Simulation summary

When ordered In0.5Al1.5O3 in Cm is calculated with MACE-MPA-0 (machine-learned potential), the cell volume is 217.6 Å³, the number of atoms in the cell is 20 and the volume per atom is 10.88 Å³.
We ran DFT-r2SCAN on ilmenite-type TiSnO3 in R-3 and found that its unit cell volume (hexagonal axes) is 483.0 Å³ and its number of atoms in the cell is 30.